LaHfNi4Al2 in P-6m2 by DFT-r2SCAN => interband imaginary permittivity ε″ at 0.5 eV 70, interband imaginary permittivity ε″ at 0.75 eV 35, interband imaginary permittivity ε″ at 1 eV 28, interband imaginary permittivity ε″ at 1.25 eV 20, interband imaginary permittivity ε″ at 1.5 eV 19, interband imaginary permittivity ε″ at 2 eV 18
Y₂Ru₂Sn₂C in #12 by DFT-r2SCAN => interband imaginary permittivity ε″ at 3 eV 12, interband imaginary permittivity ε″ at 5 eV 8.2
CuAgAuZn in I-4m2 by DFT-r2SCAN => interband imaginary permittivity ε″ at 3 eV 6.0, interband imaginary permittivity ε″ at 5 eV 4.4
Y5Sc4In4 in I4/m by DFT-r2SCAN => interband imaginary permittivity ε″ at 3 eV 8.7, interband imaginary permittivity ε″ at 5 eV 5.9
Zr4CuAl in I422 by DFT-r2SCAN => interband imaginary permittivity ε″ at 3 eV 13, interband imaginary permittivity ε″ at 5 eV 7.6
BaCa₂Zn₂Si₂ in #166 by DFT-r2SCAN => interband imaginary permittivity ε″ at 0.5 eV 25, interband imaginary permittivity ε″ at 0.75 eV 13, interband imaginary permittivity ε″ at 1 eV 9.6, interband imaginary permittivity ε″ at 1.25 eV 12, interband imaginary permittivity ε″ at 1.5 eV 3.9, interband imaginary permittivity ε″ at 2 eV 15
BaRuAl₄ in #51 by DFT-r2SCAN => interband imaginary permittivity ε″ at 0.5 eV 41, interband imaginary permittivity ε″ at 0.75 eV 26, interband imaginary permittivity ε″ at 1 eV 22, interband imaginary permittivity ε″ at 1.25 eV 18, interband imaginary permittivity ε″ at 1.5 eV 13, interband imaginary permittivity ε″ at 2 eV 13
Sc₄SiSe₂S in #10 by DFT-r2SCAN => interband imaginary permittivity ε″ at 3 eV 6.5, interband imaginary permittivity ε″ at 5 eV 7.9
Gd₃Zn₁₁ in #71 by DFT-r2SCAN => interband imaginary permittivity ε″ at 0.5 eV 70, interband imaginary permittivity ε″ at 0.75 eV 57, interband imaginary permittivity ε″ at 1 eV 40, interband imaginary permittivity ε″ at 1.25 eV 34, interband imaginary permittivity ε″ at 1.5 eV 31, interband imaginary permittivity ε″ at 2 eV 21
La₂Pd₂Ga in #127 by DFT-r2SCAN => interband imaginary permittivity ε″ at 0.5 eV 72, interband imaginary permittivity ε″ at 0.75 eV 57, interband imaginary permittivity ε″ at 1 eV 30, interband imaginary permittivity ε″ at 1.25 eV 25, interband imaginary permittivity ε″ at 1.5 eV 20, interband imaginary permittivity ε″ at 2 eV 14
CaPd₂Ga₃ in #191 by DFT-r2SCAN => interband imaginary permittivity ε″ at 3 eV 9.4, interband imaginary permittivity ε″ at 5 eV 7.8
CaY₃Ag₄ in #123 by DFT-r2SCAN => interband imaginary permittivity ε″ at 3 eV 5.1, interband imaginary permittivity ε″ at 5 eV 4.8